Calculated properties

Mg2V2(PO4)2(OH)F (P-1) | r2SCAN+U | calculated band gap: 2.14 eV
rhombohedral Zr2ZnGa3 (R-3m) | r2SCAN+SOC | calculated band gap: 0.00 eV
rhombohedral NaPu3Br8 (R-3m) | r2SCAN+rVV10 | calculated band gap: 0.00 eV
monoclinic Si3Ge2Sn (Cm) | rSCAN | calculated lowest direct band-gap energy E_dir: 0.727 eV
rhombohedral Mn4GaGe3 (R3) | r2SCAN | incompressibility: 78 GPa
(100)-oriented monoclinic FeCoSi surface (C2/m) | r2SCAN | surface energy: 1.84 J m-2
VW4Mo (P-3m1) | r2SCAN | reflectivity for light of wavelength 450 nm: 54 % | reflectivity for light of wavelength 550 nm: 55 % | reflectivity for light of wavelength 633 nm: 58 % | reflectivity for light of wavelength 650 nm: 59 %
monoclinic K3NaAg4(NO3)4F4 (Pm) | r2SCAN | formation energy with respect to competing phases: 40 meV per atom
monoclinic Na2Ni2NpS4 (C2/m) | HSE06 | calculated direct band gap: 1.91 eV
cubic La4NiGa12 (Im-3m) | r2SCAN | average La Bader charge: 1.28 e | average Ni Bader charge: -0.38 e | average Ga Bader charge: -0.40 e
hexagonal Sc3Rh2Hg3 (P-62m) | r2SCAN | elastic shear modulus: 39 GPa | Young modulus: 104 GPa
monoclinic SrB2S4 (P21/c), Vac_B defect, 4e site at (0.47, 0.58, 0.57), most favorable growth conditions for the defect | r2SCAN with HSE06 band edges (remark: further charges may be stable) | formation energy (EF = Eg/2): 0.57 eV